Computed values

Q: What does MACE-MPA-0 (machine-learned potential) give for LuGeS (P4/nmm, no. 129) (remark: without LO-TO splitting)?
A: The highest optical phonon frequency at Γ is 246 cm-1.

Task: estimate the r²SCAN result for Rb2NaAl6F21 (C2) (remark: has imaginary modes; without LO-TO splitting).
Answer: highest optical phonon frequency at Γ 743 cm-1

Task: estimate the GGA-PBEsol result for Pt3Cd (Pm-3m, no. 221) (remark: without LO-TO splitting).
Answer: highest optical phonon frequency at Γ 193 cm-1

Task: estimate the r²SCAN+U result for Ba2CoSi2O7 (C2/c, no. 15) (remark: without LO-TO splitting).
Answer: highest optical phonon frequency at Γ 981 cm-1

Q: What does r²SCAN+rVV10 give for ordered AgTe0.5S0.5 (Cmc2_1, no. 36) (remark: without LO-TO splitting)?
A: The highest optical phonon frequency at Γ is 276 cm-1.

Task: estimate the PBEsol+U result for InRh5S8 (F-43m) (remark: without LO-TO splitting).
Answer: highest optical phonon frequency at Γ 400 cm-1

Q: What does r²SCAN give for Hf3Zn3N (Fd-3m, no. 227) (remark: without LO-TO splitting)?
A: The highest optical phonon frequency at Γ is 566 cm-1.

Q: What does MACE-MPA-0 (machine-learned potential) give for BaNi2Si (Pmmn, no. 59) (remark: without LO-TO splitting)?
A: The highest optical phonon frequency at Γ is 358 cm-1.

Task: estimate the r²SCAN result for Ni7PtSi8 (P-1, no. 2) (remark: without LO-TO splitting).
Answer: highest optical phonon frequency at Γ 430 cm-1

Task: estimate the r²SCAN result for CaPO3 (P2_1/c, no. 14) (remark: without LO-TO splitting).
Answer: highest optical phonon frequency at Γ 1125 cm-1

Task: estimate the r²SCAN result for CuSeF6 (P-1) (remark: has imaginary modes; without LO-TO splitting).
Answer: highest optical phonon frequency at Γ 539 cm-1

Task: estimate the GGA-PBEsol result for Cr2Mn3Al (P4/mmm, no. 123) (20 GPa) (remark: without LO-TO splitting).
Answer: highest optical phonon frequency at Γ 430 cm-1

Task: estimate the r²SCAN result for V4CrMo3 (Fmmm, no. 69) (remark: without LO-TO splitting).
Answer: highest optical phonon frequency at Γ 309 cm-1

Task: estimate the r²SCAN result for Hg2ZnS3 (P3m1) (remark: without LO-TO splitting).
Answer: highest optical phonon frequency at Γ 321 cm-1

Q: What does GGA-PBEsol give for Cr5Au3 (P4/mmm, no. 123) (remark: doubtful; without LO-TO splitting)?
A: The highest optical phonon frequency at Γ is 271 cm-1.

Task: estimate the r²SCAN result for Ru2CoPt4Cu (P4/mmm, no. 123) (remark: doubtful; without LO-TO splitting).
Answer: highest optical phonon frequency at Γ 228 cm-1

Q: What does PET-OMat-S (machine-learned potential) give for Sn3Cu2In (P-6m2, no. 187) (remark: without LO-TO splitting)?
A: The highest optical phonon frequency at Γ is 167 cm-1.

Q: What does HSE give for merenskyite (palladium ditelluride) (-2.25% strain applied along the [0001] axis) (remark: without LO-TO splitting)?
A: The highest optical phonon frequency at Γ is 187 cm-1.

Q: What does rVV10 give for WMoSe2Te2 (Cm, no. 8) (remark: without LO-TO splitting)?
A: The highest optical phonon frequency at Γ is 285 cm-1.

Task: estimate the r²SCAN result for SrGeS2 (Pmc2_1, no. 26) (remark: without LO-TO splitting).
Answer: highest optical phonon frequency at Γ 378 cm-1

Q: What does r²SCAN+rVV10 give for Cs2PaI5Cl (I4mm, no. 107) (remark: has imaginary modes; without LO-TO splitting)?
A: The highest optical phonon frequency at Γ is 279 cm-1.

Task: estimate the PET-OMAD-S (machine-learned potential) result for Au2AgIn2Sn (P-4m2, no. 115) (remark: without LO-TO splitting).
Answer: highest optical phonon frequency at Γ 153 cm-1

Task: estimate the PET-MAD-S 1.6 (machine-learned potential) result for W2SiC (Imm2, no. 44) (remark: without LO-TO splitting).
Answer: highest optical phonon frequency at Γ 537 cm-1

Task: estimate the LDA result for ordered Ta0.25Nb0.75C (Pm-3m, no. 221) (remark: without LO-TO splitting).
Answer: highest optical phonon frequency at Γ 611 cm-1

Q: What does BEEF-vdW give for AgCuGa2Te3S (Cm, no. 8) (remark: without LO-TO splitting)?
A: The highest optical phonon frequency at Γ is 273 cm-1.

Q: What does CHGNet 0.3.0 (machine-learned potential) give for Ca2HfFeO6 (Fm-3m, no. 225) (remark: without LO-TO splitting)?
A: The highest optical phonon frequency at Γ is 869 cm-1.

Task: estimate the MEAM (force field) result for D1a WNi4 (-2.4% strain applied along the [110] axis) (remark: without LO-TO splitting).
Answer: highest optical phonon frequency at Γ 319 cm-1

Q: What does r²SCAN give for strontium hexaaluminate (SrAl12O19) (remark: has imaginary modes; without LO-TO splitting)?
A: The highest optical phonon frequency at Γ is 886 cm-1.

Task: estimate the GGA-PBEsol result for Pd2Rh2Cu (Cmcm, no. 63) (remark: without LO-TO splitting).
Answer: highest optical phonon frequency at Γ 244 cm-1

Task: estimate the SOGGA result for ordered W0.5Mo0.5Rh (P4/mmm, no. 123) (remark: without LO-TO splitting).
Answer: highest optical phonon frequency at Γ 228 cm-1

Task: estimate the GGA-PBEsol result for potassium metagallate (Pna2_1, no. 33) (same cell size and shape as KAlO2) (remark: without LO-TO splitting).
Answer: highest optical phonon frequency at Γ 795 cm-1

Q: What does r²SCANh give for TiGe2O6 (C2/c) (remark: without LO-TO splitting)?
A: The highest optical phonon frequency at Γ is 1004 cm-1.